With r²SCAN+U, we obtain for NiB2S4O16 (C2/c) an average vibrational frequency of the nickel atoms of 209 cm⁻¹, an average vibrational frequency of the boron atoms of 817 cm⁻¹, an average vibrational frequency of the sulfur atoms of 695 cm⁻¹ and an average vibrational frequency of the oxygen atoms of 553 cm⁻¹.

With r²SCAN, we obtain for CaFe2O4-type SrY2O4 a dω_max/dP of 4.7 cm-1/GPa, a mode Grüneisen parameter of the highest-frequency phonon of 0.90, a lowest Grüneisen parameter among modes from 50 cm-1 upward of -0.6 and a bulk modulus (K) of 118 GPa.

Calculations on GeO (Pca21) with r²SCAN+rVV10 and r²SCAN (remark: signs depend on the cell's orientation) yield a piezoelectric charge constant (d15) of 7.5 pC/N, a piezoelectric charge constant (d24) of -0.3 pC/N, a piezoelectric charge constant (d31) of 4.9 pC/N, a piezoelectric charge constant (d32) of -4.3 pC/N and a piezoelectric charge constant (d33) of 2.3 pC/N.

With BEEF-vdW, we obtain for a neutral selenium-on-tin antisite defect (Se(Sn)) (next to 4 Se and 2 Te) in Sn3TeSe3 (P21/m) (28-atom supercell, referenced to the pure elements) (remark: doubtful: it includes the strain energy of another functional's geometry) a defect formation enthalpy ΔH_f of 1.1 eV.

With r²SCAN+U, we obtain for Mg2TiTa2O8 (C2/c) a net spin moment of 0.0 Bohr magnetons per atom.

Calculations on an oxygen interstitial (O(i)) in CaSi(BO3)2 (R-3) with r²SCAN with HSE06 band edges yield an unpaired electron number in the q = +2 state of 0.00, an unpaired electron number in the q = +1 state of 1, an unpaired electron number in the q = 0 state of 0.00, an unpaired electron number in the q = -1 state of 1 and an unpaired electron number in the q = -2 state of 0.00.

With r²SCAN+U, we obtain for MnTi2O5 (Cmcm) (at 300 K) a lattice thermal conductivity of 6.5 W/(m·K), a κ_lat without phonon-isotope scattering of 6.5 W/(m·K), a lattice thermal conductivity of a polycrystal with 100 nm grains of 4.6 W/(m·K), a lattice thermal diffusivity α_L of 2.5 mm²/s, an isochoric volumetric heat capacity of 2.65 MJ/(m³ K) and an anharmonic linewidth/frequency (heat-capacity-weighted, %) of 3.5.

With r²SCAN and r²SCAN+rVV10, we obtain for MoP2O8 (P21212) an index of refraction for a-polarized light of 1.712, a refractive index n_b (E ∥ b) of 1.771 and a refractive index for light polarized along the c axis of 1.686.

With r²SCAN+rVV10, we obtain for CsLaSnBr6 (P312) a V_zz(Cs) of 1.20 ×10²¹ V/m², a cesium electric field gradient (EFG) asymmetry parameter of 0.00, a modulus of the cesium nuclear quadrupole coupling e²Qq/h of 0.099 MHz, a highest Cs NQR frequency of 0.021 MHz, a V_zz(La) of -0.73 ×10²¹ V/m² and a lanthanum electric field gradient (EFG) asymmetry parameter of 0.00.

With SCAN, we obtain for SnSiO4 (Cmmm) (at 10 GPa) a V/N of 9 Å³ per atom.

With r²SCAN+rVV10, we obtain for CsTl(SH)2 (I4/m) a V/N of 23 Å³ per atom.

With r²SCAN, we obtain for the (110) face of bcc Ba a workfunction of 2.4 eV. As measured, Ba (bcc, Im-3m) has a work function of 2.5 eV (photoelectric).